DFT results

Calculations on GdFeO3 (Pnma) with revPBE+D3 yield a spin moment of Gd of 6.78 μB and a spin moment of Fe of 3.55 μB. Calculations on GdIr2 (Fd-3m) with revPBE+D3 yield a spin moment of Gd of 6.98 μB.